IrGa [Pnma]; BEEF-vdW; density of states within about 0.4 eV of the Fermi level: 0.630 states/eV per atom
InGeTe₂ [R3̄m]; PBEsol; density of states within about 0.4 eV of the Fermi level: 0.395 states/eV per atom
W3VS7Se [P3m1], Br substituting for Se, 1 in 4; rVV10; density of states within about 0.4 eV of the Fermi level: 0.207 states/eV per atom; spin polarisation near the Fermi level: -23.29 %; net spin moment of the cell: 2.617 μB; largest spin moment on one atom: 0.593 μB
TaWS₂Te₂ [P3m1]; r2SCAN (remark: doubtful: the average over energy may be far from the value at the Fermi level itself, and can even change the other way); density of states within about 0.4 eV of the Fermi level: 0.474 states/eV per atom
Nb2VN3 [Cm]; optB86b-vdW; density of states within about 0.4 eV of the Fermi level: 0.296 states/eV per atom
TiTaCu₂Ge₄ [P4mm], neutral vacancy on the germanium sublattice (V_Ge) (next to 4 Ge, 2 Ta and 2 Ti), 32-atom simulation cell; AM05; density of states within about 0.4 eV of the Fermi level: 0.365 states/eV per atom
MoCu₃RuNi₃ [Amm2]; HSE06; density of states within about 0.4 eV of the Fermi level: 0.389 states/eV per atom; spin polarisation near the Fermi level: -4.78 %; largest spin moment on one atom: 1.517 μB
B2 nickel monoaluminide, silicon incorporated on the nickel sublattice (Si_Ni), 1/16 substitution; HSE06; density of states within about 0.4 eV of the Fermi level: 0.262 states/eV per atom
Ta₃O₈ [Pmma]; LDA; density of states within about 0.4 eV of the Fermi level: 0.394 states/eV per atom
RbPd2F5 [Imma], neutral Rb vacancy, 32-atom cell; r2SCAN+SOC; density of states within about 0.4 eV of the Fermi level: 0.498 states/eV per atom
TiCuAu [P6/mmm], 2 + 2 superlattice; r2SCAN; density of states within about 0.4 eV of the Fermi level: 0.702 states/eV per atom
WRh₃ [P6₃/mmc], tantalum incorporated on the tungsten sublattice (Ta_W), 1/6 substitution; HISS; density of states within about 0.4 eV of the Fermi level: 0.479 states/eV per atom
Au8Mn3Cu [C2/m]; HISS; density of states within about 0.4 eV of the Fermi level: 0.279 states/eV per atom; spin polarisation near the Fermi level: -14.16 %; largest spin moment on one atom: 4.574 μB
Sn2GeSi2 [P-1], Bi substituting for Sn (next to 1 Ge, 2 Si and 1 Sn), 1 in 12; SG4; density of states within about 0.4 eV of the Fermi level: 0.184 states/eV per atom
Sr₃Pd₃Si [P1̄], neutral vacancy on the silicon sublattice (V_Si), 28-atom simulation cell; r2SCAN (remark: doubtful: the average over energy may be far from the value at the Fermi level itself, and can even change the other way); density of states within about 0.4 eV of the Fermi level: 0.443 states/eV per atom
TaMo3S7Se [P3m1], neutral Se vacancy, 48-atom cell; rVV10; density of states within about 0.4 eV of the Fermi level: 0.248 states/eV per atom
NbW₃Se₇Te [P3m1], neutral vacancy on the tungsten sublattice (V_W) (site 2 of 3), 48-atom simulation cell; rVV10; density of states within about 0.4 eV of the Fermi level: 0.358 states/eV per atom
V₂NbMoTe₈ [Pmm2], neutral interstitial hydrogen atom (Hᵢ), 24-atom simulation cell; r2SCAN+rVV10; density of states within about 0.4 eV of the Fermi level: 0.359 states/eV per atom; spin polarisation near the Fermi level: 29.90 %; net spin moment of the cell: 3.502 μB; largest spin moment on one atom: 1.327 μB
SrLaTi₂O₆ [Pmn2₁], nitrogen incorporated on the oxygen sublattice (N_O) (site 3 of 4), 1/24 substitution; HSE06; density of states within about 0.4 eV of the Fermi level: 0.216 states/eV per atom
Zr₂Ti₃RuN₆ [C2/m]; vdW-DF-C09; density of states within about 0.4 eV of the Fermi level: 0.600 states/eV per atom
Nb₂Mo₃Se₁₀, tungsten incorporated on the niobium sublattice (W_Nb) (site 2 of 2) in a sheet, 1/4 substitution; PBEsol; density of states within about 0.4 eV of the Fermi level: 0.375 states/eV per atom
MgZnHf4In6 [C2/m]; PBEsol; density of states within about 0.4 eV of the Fermi level: 0.391 states/eV per atom; shear modulus (Hill average): 53.77 GPa; Young's modulus (Hill average): 136.0 GPa; highest zone-centre vibration of the computed cell: 261.2 cm⁻¹; energy of mixing from MgHf2In3 and ZnHf2In3 in the Cmmm structure: 4.631 meV/atom; Poisson's ratio (Hill average): 0.264
LaCoGe3 [I4mm], Sn substituting for Ge (5-fold site), 1 in 15; HSEsol; density of states within about 0.4 eV of the Fermi level: 0.280 states/eV per atom
Sc₃Ru₂Ga [P4/mmm]; r2SCAN+SOC; density of states within about 0.4 eV of the Fermi level: 0.454 states/eV per atom
NiAuSn8Sb10 [Cmmm]; r2SCAN+rVV10; density of states within about 0.4 eV of the Fermi level: 0.521 states/eV per atom
CuSnSb [P3m1]; r2SCAN-L; density of states within about 0.4 eV of the Fermi level: 0.422 states/eV per atom
BaPt₂P₂ [I4/mmm]; HISS; density of states within about 0.4 eV of the Fermi level: 0.264 states/eV per atom
Ba₆ScPbO₂ [Fm3̄m]; r2SCAN (remark: doubtful: the average over energy may be far from the value at the Fermi level itself, and can even change the other way); density of states within about 0.4 eV of the Fermi level: 1.069 states/eV per atom
CaAu₇ [Fm3̄m], neutral vacancy on the gold sublattice (V_Au) (next to 12 Au), 32-atom simulation cell; HSE06; density of states within about 0.4 eV of the Fermi level: 0.290 states/eV per atom
NbMo₃Se₆Te₂ [P3m1]; LDA; density of states within about 0.4 eV of the Fermi level: 0.291 states/eV per atom
InTaTe4 [P2/c]; r2SCAN; density of states within about 0.4 eV of the Fermi level: 0.382 states/eV per atom
Mg₄AlSn [P4/mmm]; r2SCAN; density of states within about 0.4 eV of the Fermi level: 0.330 states/eV per atom